rock-salt TiN (Fm-3m), Sb substituting for Ti, 1 in 27
functional: MN15-L
density of states within about 0.4 eV of the Fermi level: 0.357 states/eV per atom

Mg3Y3RhPd2 (P31m), neutral Pd vacancy, 27-atom cell
functional: HSE06
density of states within about 0.4 eV of the Fermi level: 0.602 states/eV per atom

ordered TiNiSi0.5Ge0.5 (P21/m, monoclinic), external pressure of 8 GPa
functional: GAM
remark: doubtful: the average over energy may be far from the value at the Fermi level itself, and can even change the other way
density of states within about 0.4 eV of the Fermi level: 0.530 states/eV per atom

pašavaite (Pd3Pb2Te2), neutral Pd vacancy (V_Pd) (9-fold site), 28 atoms/cell
functional: HSE06
density of states within about 0.4 eV of the Fermi level: 0.262 states/eV per atom

TaWSSe3 (P3m1), neutral Ta vacancy (next to 6 Se), 36-atom cell
functional: r2SCAN
density of states within about 0.4 eV of the Fermi level: 0.306 states/eV per atom

LaRh3 (C2/m)
functional: SOGGA
density of states within about 0.4 eV of the Fermi level: 1.034 states/eV per atom

HfTaSnS6 (P3m1), Se substituting for S (site 3 of 6), 1 in 24
functional: HSE06+D3(BJ)
density of states within about 0.4 eV of the Fermi level: 0.183 states/eV per atom

ScIr2In (P4/mmm), Ag substituting for Ir, 1 in 16
functional: PBEsol
density of states within about 0.4 eV of the Fermi level: 0.294 states/eV per atom

ordered Hf2In0.5Ga0.5C (R-3m, rhombohedral), (1,1) superlattice
functional: vdW-DF-C09
density of states within about 0.4 eV of the Fermi level: 0.295 states/eV per atom

HfSc3Ta4Ga4 (I4mm, tetragonal)
functional: PBEsol
density of states within about 0.4 eV of the Fermi level: 0.761 states/eV per atom

ordered SrMg0.25Zn0.75 (P4/mmm, tetragonal)
functional: PBEsol
density of states within about 0.4 eV of the Fermi level: 0.745 states/eV per atom

TiRh (Cmmm, orthorhombic)
functional: PBEsol
density of states within about 0.4 eV of the Fermi level: 0.972 states/eV per atom
Drude plasma energy (mean over directions): 5.034 eV
resistivity times mean free path, ρλ (mean over directions): 7.612 10⁻¹⁶ Ω m²

Sn2Si9C (P3m1, trigonal), neutral Si vacancy (V_Si) (site 1 of 9), 36 atoms/cell
functional: r2SCAN+SOC
remark: doubtful: a label or description may not fit the structure that was computed
density of states within about 0.4 eV of the Fermi level: 0.143 states/eV per atom

Cu3Au-type Sc3In
functional: rev-vdW-DF2
density of states within about 0.4 eV of the Fermi level: 1.420 states/eV per atom

Ru6CoCuAl8 (P4/mmm, tetragonal), neutral Ru vacancy (V_Ru) (site 4 of 4), 32 atoms/cell
functional: HSE06
remark: doubtful
density of states within about 0.4 eV of the Fermi level: 0.300 states/eV per atom

Ir3PtSn8 (Pm-3m)
functional: LDA
remark: doubtful
density of states within about 0.4 eV of the Fermi level: 0.367 states/eV per atom

Ti3C2Si (P63/mmc), Al substituting for Ti (6-fold site), 1 in 24
functional: rMS-RPBEl
density of states within about 0.4 eV of the Fermi level: 0.292 states/eV per atom

Ti4C3S (P63/mmc, hexagonal), substitutional N impurity at the C site (N_C) (site 2 of 2), 16.7% N substitution
functional: LDA
density of states within about 0.4 eV of the Fermi level: 0.364 states/eV per atom

ordered Sr0.5Ca0.5Sn0.75Ge0.25N (Pm, monoclinic)
functional: MS-B86bl
density of states within about 0.4 eV of the Fermi level: 0.189 states/eV per atom

Mg3Y6Cu2Ni (Cmmm), -1% biaxial strain in the (010) plane
functional: vdW-DF3-opt2
density of states within about 0.4 eV of the Fermi level: 0.859 states/eV per atom

ordered Ba0.0625Sr0.9375 (P4/mmm, tetragonal), neutral Sr vacancy (V_Sr) (site 6 of 7), 32 atoms/cell
functional: r2SCAN+D3(BJ)-ATM+SOC
density of states within about 0.4 eV of the Fermi level: 1.275 states/eV per atom

Au3Ag7Sn (P3m1, trigonal), neutral Ag vacancy (V_Ag) (next to 7 Ag, 2 Au and 2 Sn), 33 atoms/cell
functional: HSE06
density of states within about 0.4 eV of the Fermi level: 0.241 states/eV per atom

LuAg2O4 (I41/a)
functional: PBEsol
remark: doubtful: the cells may be in different spin or electronic states, so their differences needn't come from the stated change
density of states within about 0.4 eV of the Fermi level: 0.524 states/eV per atom

Cr2NiAu (P4/mmm, tetragonal), +2.4% axial strain along [110] at fixed cross-section
functional: rev-vdW-DF2
density of states within about 0.4 eV of the Fermi level: 1.106 states/eV per atom
largest spin moment on one atom: 2.224 μB

Pd6InSb (P4/mmm, tetragonal), neutral Sb vacancy (V_Sb), 32 atoms/cell
functional: PBEsol
density of states within about 0.4 eV of the Fermi level: 0.715 states/eV per atom

MgNi2O4 (C2/m, monoclinic)
functional: r2SCAN
remark: doubtful: the average over energy may be far from the value at the Fermi level itself, and can even change the other way
density of states within about 0.4 eV of the Fermi level: 0.207 states/eV per atom

Ti3GeN (Cmcm, orthorhombic), neutral N vacancy (V_N), 30 atoms/cell
functional: HSE06
density of states within about 0.4 eV of the Fermi level: 0.451 states/eV per atom

ZrAl2Si (I4/mmm, tetragonal), substitutional Sn impurity at the Al site (Sn_Al), 1 of 18 replaced
functional: r2SCAN
density of states within about 0.4 eV of the Fermi level: 0.350 states/eV per atom

Al2In2N2PAs (Pmm2, orthorhombic)
functional: HISS
density of states within about 0.4 eV of the Fermi level: 0.058 states/eV per atom
highest zone-centre vibration of the computed cell: 585.9 cm⁻¹

Pd7SnGe2 (Fmmm)
functional: r2SCAN+SOC
density of states within about 0.4 eV of the Fermi level: 0.323 states/eV per atom

ordered Sc1.5Al0.5N (P63/mmc, hexagonal)
functional: vdW-DF2
density of states within about 0.4 eV of the Fermi level: 0.370 states/eV per atom

Ni2Al (Pnma, orthorhombic)
functional: SG4
density of states within about 0.4 eV of the Fermi level: 0.625 states/eV per atom